First-principles data

At the r2SCAN level, YGa$_2$Si (space group P4/mmm, no. 123) shows an electric field gradient V$_{zz}$ at Si of 5.61 ×10²¹ V/m² and an EFG asymmetry parameter η at the Si site of 0.00.

According to r2SCAN+U, tetragonal Ba₂CuTeO₆ (space group No. 139) has an electric field gradient V$_{zz}$ at Ba of 0.47 ×10²¹ V/m², an EFG asymmetry parameter η at the Ba site of 0.00, a Ba quadrupolar coupling magnitude of 2.67 MHz, a highest nuclear quadrupole resonance frequency of barium of 1.33 MHz, an electric field gradient V$_{zz}$ at Cu of -19.7 ×10²¹ V/m² and an EFG asymmetry parameter η at the Cu site of 0.01.

At the r2SCAN level, Gd$_2$Fe$_2$I (space group P6$_3$/mmc, no. 194) shows an electric field gradient V$_{zz}$ at I of 11.9 ×10²¹ V/m², an EFG asymmetry parameter η at the I site of 0.00, an I quadrupolar coupling magnitude of 197 MHz and a highest nuclear quadrupole resonance frequency of iodine of 59.2 MHz.

According to r2SCAN, Ta5W4Ru (space group P4/mmm) has an electric field gradient V$_{zz}$ at Ru of -6.52 ×10²¹ V/m², an EFG asymmetry parameter η at the Ru site of 0.00, a Ru quadrupolar coupling magnitude of 72.5 MHz and a highest nuclear quadrupole resonance frequency of ruthenium of 21.8 MHz.

At the r2SCAN+rVV10 level, Rb2PuZrTe4 (space group P2/m) shows an electric field gradient V$_{zz}$ at Zr of -2.66 ×10²¹ V/m², an EFG asymmetry parameter η at the Zr site of 0.07, a Zr quadrupolar coupling magnitude of 11.3 MHz and a highest nuclear quadrupole resonance frequency of zirconium of 3.40 MHz.

At the r2SCAN level, LaCe$_2$CuN$_4$ (space group Cmcm, no. 63) shows an electric field gradient V$_{zz}$ at La of 9.42 ×10²¹ V/m², an EFG asymmetry parameter η at the La site of 0.14, a La quadrupolar coupling magnitude of 46.9 MHz, a highest nuclear quadrupole resonance frequency of lanthanum of 10.0 MHz, an electric field gradient V$_{zz}$ at Ce of 10.3 ×10²¹ V/m² and an EFG asymmetry parameter η at the Ce site of 0.28.

At the r2SCAN level, YMg5Pt (space group Cmcm) shows an electric field gradient V$_{zz}$ at Y of 8.33 ×10²¹ V/m² and an EFG asymmetry parameter η at the Y site of 0.58.

At the r2SCAN level, Sc$_2$CBi (space group R$\bar{3}$m, no. 166) shows an electric field gradient V$_{zz}$ at Bi of -78.8 ×10²¹ V/m², an EFG asymmetry parameter η at the Bi site of 0.00, a Bi quadrupolar coupling magnitude of 804 MHz and a highest nuclear quadrupole resonance frequency of bismuth of 134 MHz.

According to r2SCAN, NbCuGaAl (space group Pmmm, no. 47) has an electric field gradient V$_{zz}$ at Nb of -1.80 ×10²¹ V/m², an EFG asymmetry parameter η at the Nb site of 0.69, a Nb quadrupolar coupling magnitude of 13.9 MHz, a highest nuclear quadrupole resonance frequency of niobium of 2.22 MHz, an electric field gradient V$_{zz}$ at Cu of 4.64 ×10²¹ V/m² and an EFG asymmetry parameter η at the Cu site of 0.27.

According to r2SCAN, CsTbP$_4$O$_{12}$ (space group P2$_1$, no. 4) has an electric field gradient V$_{zz}$ at Cs of -5.57 ×10²¹ V/m², an EFG asymmetry parameter η at the Cs site of 0.76, a Cs quadrupolar coupling magnitude of 0.462 MHz and a highest nuclear quadrupole resonance frequency of cesium of 0.093 MHz.

According to r2SCAN+U, clinopyroxene NaFeGe$_2$O$_6$ has an electric field gradient V$_{zz}$ at Ge of -6.22 ×10²¹ V/m², an EFG asymmetry parameter η at the Ge site of 0.45, a Ge quadrupolar coupling magnitude of 29.5 MHz and a highest nuclear quadrupole resonance frequency of germanium of 4.83 MHz.

At the r2SCAN level, Ho$_2$Ni$_2$Sn (space group P4/mbm, no. 127) shows an electric field gradient V$_{zz}$ at Ni of 8.06 ×10²¹ V/m², an EFG asymmetry parameter η at the Ni site of 0.28, a Ni quadrupolar coupling magnitude of 31.6 MHz, a highest nuclear quadrupole resonance frequency of nickel of 16.0 MHz, an electric field gradient V$_{zz}$ at Sn of 10.2 ×10²¹ V/m² and an EFG asymmetry parameter η at the Sn site of 0.00.

At the r2SCAN level, LaCoAl$_6$ (space group P4/mmm, no. 123) shows an electric field gradient V$_{zz}$ at La of 9.95 ×10²¹ V/m², an EFG asymmetry parameter η at the La site of 0.00, a La quadrupolar coupling magnitude of 49.6 MHz, a highest nuclear quadrupole resonance frequency of lanthanum of 10.6 MHz, an electric field gradient V$_{zz}$ at Co of 1.89 ×10²¹ V/m² and an EFG asymmetry parameter η at the Co site of 0.00.

At the r2SCAN level, La$_2$Ga$_2$Si (space group Cmcm, no. 63) shows an electric field gradient V$_{zz}$ at Si of -2.20 ×10²¹ V/m² and an EFG asymmetry parameter η at the Si site of 0.82.

At the r2SCAN level, Gd$_2$VZnAs$_2$O$_2$ (space group P$\bar{4}$m2, no. 115) shows an electric field gradient V$_{zz}$ at As of 8.86 ×10²¹ V/m², an EFG asymmetry parameter η at the As site of 0.92, an As quadrupolar coupling magnitude of 66.7 MHz and a highest nuclear quadrupole resonance frequency of arsenic of 37.7 MHz.

At the r2SCAN+rVV10 level, RuIrTe$_6$ (space group P$\bar{1}$, no. 2) shows an electric field gradient V$_{zz}$ at Ru of -1.71 ×10²¹ V/m², a Ru quadrupolar coupling magnitude of 19.0 MHz and a highest nuclear quadrupole resonance frequency of ruthenium of 5.60 MHz.

At the r2SCAN+rVV10 level, C$_{20}$H$_{22}$F$_6$S$_2$Sb (space group P$\bar{1}$, no. 2) shows an electric field gradient V$_{zz}$ at Sb of 0.95 ×10²¹ V/m², an EFG asymmetry parameter η at the Sb site of 0.86, a Sb quadrupolar coupling magnitude of 12.5 MHz, a highest nuclear quadrupole resonance frequency of antimony of 3.39 MHz, an electric field gradient V$_{zz}$ at S of 17.1 ×10²¹ V/m² and an EFG asymmetry parameter η at the S site of 0.61.

According to r2SCAN, Yb$_4$Mg$_3$H$_{14}$ (space group P$\bar{6}$2m, no. 189) has an electric field gradient V$_{zz}$ at Mg of 1.66 ×10²¹ V/m², an EFG asymmetry parameter η at the Mg site of 0.57, a Mg quadrupolar coupling magnitude of 7.98 MHz and a highest nuclear quadrupole resonance frequency of magnesium of 2.27 MHz.

At the r2SCAN level, Ba2Rh4Si5 (space group Cmcm) shows an electric field gradient V$_{zz}$ at Ba of 17.2 ×10²¹ V/m², an EFG asymmetry parameter η at the Ba site of 0.17, a Ba quadrupolar coupling magnitude of 98.4 MHz and a highest nuclear quadrupole resonance frequency of barium of 49.4 MHz.

At the r2SCAN level, Y3Rh9Si2Bi3 (space group P-62m) shows an electric field gradient V$_{zz}$ at Y of 1.45 ×10²¹ V/m², an EFG asymmetry parameter η at the Y site of 0.60, an electric field gradient V$_{zz}$ at Si of -2.26 ×10²¹ V/m², an EFG asymmetry parameter η at the Si site of 0.00, an electric field gradient V$_{zz}$ at Bi of -5.65 ×10²¹ V/m² and an EFG asymmetry parameter η at the Bi site of 0.72.

According to r2SCAN, apatite-type Sr$_5$(AsO$_4$)$_3$Cl has an electric field gradient V$_{zz}$ at As of 1.45 ×10²¹ V/m², an EFG asymmetry parameter η at the As site of 0.64, an As quadrupolar coupling magnitude of 10.9 MHz, a highest nuclear quadrupole resonance frequency of arsenic of 5.82 MHz, an electric field gradient V$_{zz}$ at Cl of 2.59 ×10²¹ V/m² and an EFG asymmetry parameter η at the Cl site of 0.00.

According to r2SCAN, V$_6$WFe$_5$ (space group Immm, no. 71) has an electric field gradient V$_{zz}$ at W of 1.96 ×10²¹ V/m² and an EFG asymmetry parameter η at the W site of 0.67.

At the r2SCAN level, Ca$_3$Pd$_2$Au$_7$ (space group R$\bar{3}$m, no. 166) shows an electric field gradient V$_{zz}$ at Pd of -5.55 ×10²¹ V/m², an EFG asymmetry parameter η at the Pd site of 0.00, a Pd quadrupolar coupling magnitude of 88.6 MHz and a highest nuclear quadrupole resonance frequency of palladium of 26.6 MHz.

According to r2SCAN, YWB$_4$ (space group Pbam, no. 55) has an electric field gradient V$_{zz}$ at Y of -4.18 ×10²¹ V/m², an EFG asymmetry parameter η at the Y site of 0.57, an electric field gradient V$_{zz}$ at W of -9.63 ×10²¹ V/m² and an EFG asymmetry parameter η at the W site of 0.06.

According to r2SCAN+rVV10, Bi7Sb (space group Cm) has an electric field gradient V$_{zz}$ at Sb of -6.91 ×10²¹ V/m², an EFG asymmetry parameter η at the Sb site of 0.27, a Sb quadrupolar coupling magnitude of 90.7 MHz and a highest nuclear quadrupole resonance frequency of antimony of 26.8 MHz.

According to r2SCAN+rVV10, TcOCl$_4$ (space group P2$_1$/c, no. 14) has an electric field gradient V$_{zz}$ at Tc of 25.8 ×10²¹ V/m², an EFG asymmetry parameter η at the Tc site of 0.06, a Tc quadrupolar coupling magnitude of 80.6 MHz, a highest nuclear quadrupole resonance frequency of technetium of 13.4 MHz, an electric field gradient V$_{zz}$ at O of 0.64 ×10²¹ V/m² and an EFG asymmetry parameter η at the O site of 0.07.

According to r2SCAN, Cu$_2$Zn$_5$Ga$_{12}$ (space group C2/m, no. 12) has an electric field gradient V$_{zz}$ at Cu of 0.52 ×10²¹ V/m², an EFG asymmetry parameter η at the Cu site of 0.90, a Cu quadrupolar coupling magnitude of 2.74 MHz and a highest nuclear quadrupole resonance frequency of copper of 1.55 MHz.

At the r2SCAN level, ScNi$_6$Si$_6$ (space group P6/mmm, no. 191) shows an electric field gradient V$_{zz}$ at Sc of -2.21 ×10²¹ V/m², an EFG asymmetry parameter η at the Sc site of 0.00, a Sc quadrupolar coupling magnitude of 11.7 MHz, a highest nuclear quadrupole resonance frequency of scandium of 2.52 MHz, an electric field gradient V$_{zz}$ at Ni of -2.43 ×10²¹ V/m² and an EFG asymmetry parameter η at the Ni site of 0.39.

According to r2SCAN, Sm3Rh (space group Pnma) has an electric field gradient V$_{zz}$ at Rh of 9.09 ×10²¹ V/m² and an EFG asymmetry parameter η at the Rh site of 0.57.

At the r2SCAN level, SrMg$_2$In$_9$ (space group P4/mmm, no. 123) shows an electric field gradient V$_{zz}$ at Sr of 1.33 ×10²¹ V/m², an EFG asymmetry parameter η at the Sr site of 0.00, a Sr quadrupolar coupling magnitude of 9.80 MHz, a highest nuclear quadrupole resonance frequency of strontium of 1.63 MHz, an electric field gradient V$_{zz}$ at Mg of -0.08 ×10²¹ V/m² and an EFG asymmetry parameter η at the Mg site of 0.00.

According to r2SCAN, Y$_2$Ni$_3$ZnGa$_4$ (space group P$\bar{4}$m2, no. 115) has an electric field gradient V$_{zz}$ at Y of 4.21 ×10²¹ V/m², an EFG asymmetry parameter η at the Y site of 0.22, an electric field gradient V$_{zz}$ at Zn of -0.13 ×10²¹ V/m², an EFG asymmetry parameter η at the Zn site of 0.00, a Zn quadrupolar coupling magnitude of 0.381 MHz and a highest nuclear quadrupole resonance frequency of zinc of 0.114 MHz.

At the r2SCAN+rVV10 level, FrTaBr$_6$ (space group C2/c, no. 15) shows an electric field gradient V$_{zz}$ at Fr of -1.34 ×10²¹ V/m², an EFG asymmetry parameter η at the Fr site of 0.11, an electric field gradient V$_{zz}$ at Ta of -1.54 ×10²¹ V/m², an EFG asymmetry parameter η at the Ta site of 0.66, a Ta quadrupolar coupling magnitude of 118 MHz and a highest nuclear quadrupole resonance frequency of tantalum of 24.1 MHz.